Simulation summary

CdCaBr2 (R-3m) by HSE06 hybrid DFT -> calculated Eg (direct) 2.608 eV, hole effective mass (harmonic mean over directions) 0.710 m0, elastic stiffness constant C11 18.89 GPa, elastic stiffness constant C12 3.78 GPa, elastic stiffness constant C13 0.26 GPa, elastic stiffness constant C33 1.84 GPa
ScZr2ZnN (P4/mmm) by DFT-LDA -> lowest zone-center optical phonon frequency (negative if imaginary) 128.8 cm-1
NbCaF6 (C2/m) by r2SCAN meta-GGA -> average frequency weighted by the Ca partial VDOS 237 cm-1, average frequency weighted by the Nb partial VDOS 256 cm-1, average frequency weighted by the F partial VDOS 238 cm-1
AuBaF6 (P-1), at 300 K by r2SCAN meta-GGA -> phonon frequency below which 50% of the heat is carried 50 cm-1, phonon frequency below which 90% of the heat is carried 169 cm-1
CuCoYGe2 (I-4m2) by r2SCAN meta-GGA -> bulk modulus 114 GPa
Dy2SrS4 (Pnma) by r2SCAN meta-GGA (remark: without LO-TO splitting) -> highest Γ-point phonon frequency 348 cm-1
Rh3CaGe7 (R-3c) by r2SCAN meta-GGA -> unscreened Drude plasma energy 2.76 eV, smallest eigenvalue of the unscreened plasma frequency tensor 2.16 eV, lowest plasmon frequency 17.63 eV, percentage of solar radiation absorbed by an opaque slab 46 %, T_vis of a 10 nm film 19 %, hyperbolic window width 0.00 eV
SrCu2O2 (I41/amd), +2% biaxial strain in the (001) plane, other dimensions held by DFT (PBEsol) (remark: doubtful: the result may have an error that comes from the set-up or the analysis) -> electron effective mass m* 0.61 m0
NpBa2S6 (P4_2/nmc) by r²SCAN+rVV10 -> modulus of the Np atomic spin moment with SO coupling 2.76 Bohr magnetons, total spin magnetic moment with spin-orbit coupling 2.86 μB per formula unit
HgCd3Te4 (I-42m) by r²SCAN+rVV10 -> mean on-site interatomic force constant (IFC) for Hg 62 N/m, mean on-site interatomic force constant (IFC) for Cd 76 N/m, mean on-site interatomic force constant (IFC) for Te 105 N/m
Ga2YbGe3 (Cmc2_1) by r2SCAN meta-GGA -> 5d-projected local density of states at the Fermi level per eV per ytterbium atom 0.14, 4f-projected local density of states at the Fermi level per eV per ytterbium atom 0.50, 4s-projected local density of states at the Fermi level per eV per gallium atom 0.008, 4p-projected local density of states at the Fermi level per eV per gallium atom 0.061, 4s-projected local density of states at the Fermi level per eV per germanium atom 0.015, 4p-projected local density of states at the Fermi level per eV per germanium atom 0.080
Ca2CdSe3 (Immm) by r2SCAN meta-GGA (remark: doubtful) -> average high-frequency dielectric constant 6.423, directionally averaged long-wavelength refractive index 2.534
LaRuRhP2 (I-4m2) by DFT (PBEsol) -> bulk modulus 126 GPa
LuAP (LuAlO3) (R3m) by HSE06 hybrid DFT -> E_onset (α = 10 μm⁻¹) 6.934 eV, power reflection coefficient at 589 nm 10.19 %, index of refraction at 589 nm 1.938, optical constant k at λ = 589 nm 0.000, index of refraction at 193 nm 2.393, optical constant k at λ = 193 nm 0.024 [expt.: LuAlO3 (Pnma): refractive index 1.94 (single crystal, at 365 nm, Ce-activated)]
Sn2AuBa2 (C2/m) by r2SCAN meta-GGA -> σ_abs/V for a small spherical nanoparticle in water at λ = 400–700 nm 18 μm²/μm³, σ_abs/V for a small spherical nanoparticle in water at λ = 700–1350 nm 5.8 μm²/μm³
AgRh3Mg4 (R-3m) by r2SCAN meta-GGA -> volume per atom 15.3 Å³/atom
Pd3IrSc2Si4 (P-4m2) by r2SCAN meta-GGA -> density of states at the Fermi level with spin-orbit coupling 0.39 per eV per atom
BiSbTe2S (R3m) by r²SCAN+rVV10 and r²SCAN -> maximum effective transverse piezoelectric coefficient e31,f 0.36 C/m2, maximum thin-film energy harvesting figure of merit 0.14 GPa
PtY4PTe2 (P2/m) by r²SCAN+rVV10 (remark: metallic, and in good metals electrons carry most of the heat) -> B/G 1.95, longitudinal sound velocity 4.30 km/s, transverse acoustic velocity 2.38 km/s, average sound velocity 2.65 km/s, ΘD 265 K, κL,min 0.57 W/(m K)
CrHfSi (Pnma) by r2SCAN meta-GGA -> worst-axis resistivity scaling figure of merit ρ0 × λ 71.5 ×10⁻¹⁶ Ω m²
CuNi3Co3 (P4/nmm) by r2SCAN meta-GGA (remark: the magnetic order is undecided) -> magnetization M 0.00 μB per atom
Lu3GeSe2 (Immm) by r²SCAN+rVV10 -> magnetization M 0.00 μB per atom
GaIn2YN4 (P-42m) by r2SCAN meta-GGA -> lowest zone-center optical phonon frequency (negative if imaginary) 121.7 cm-1, average high-frequency dielectric constant 6.835, directionally averaged long-wavelength refractive index 2.615
InScTe3 (Cmc2_1), magnesium atom occupying an indium lattice site, in the growth that favours it most by r²SCAN+rVV10 with HSE06 band edges -> defect formation energy E^f for a mid-gap Fermi level 0.30 eV